DFT results

[r²SCAN] hexagonal Mo2N (P63/mmc): main component Vzz of the EFG tensor at Mo = -2.74 ×10²¹ V/m², asymmetry parameter η of the Mo EFG tensor = 0.00, Mo NQCC (absolute value) = 1.46 MHz, Mo NQR frequency ν_NQR (highest line) = 0.437 MHz, main component Vzz of the EFG tensor at N = 0.41 ×10²¹ V/m², asymmetry parameter η of the N EFG tensor = 0.00